When the (001) face of AlCuV (P4/nmm, No. 129) (8.4 Å thick film) is calculated with PBEsol+DMFT, the maximum dynamically screened moment of a d shell in the paramagnetic state is 0.242 Bohr magnetons, the highest instantaneous on-site magnetic moment of the d electrons is 1.901 Bohr magnetons and the quasiparticle mass enhancement is 1.196. We ran PBEsol+DMFT on Al2IrMn2PtZn2 (P-4m2, No. 115) and found that its maximum dynamically screened moment of a d shell in the paramagnetic state is 3.387 Bohr magnetons and its highest instantaneous on-site magnetic moment of the d electrons is 3.557 Bohr magnetons. When ordered Ru2Si0.5Ge0.5 (Pmc21, No. 26) is calculated with PBEsol+DMFT, the maximum dynamically screened moment of a d shell in the paramagnetic state is 0.119 Bohr magnetons, the highest instantaneous on-site magnetic moment of the d electrons is 1.515 Bohr magnetons and the quasiparticle mass enhancement is 1.191. When the (110) face of Fe5Ni3PdPt (P4mm, No. 99) (3.7 Å thick film) is calculated with PBEsol+DMFT, the maximum dynamically screened moment of a d shell in the paramagnetic state is 2.867 Bohr magnetons and the highest instantaneous on-site magnetic moment of the d electrons is 2.987 Bohr magnetons.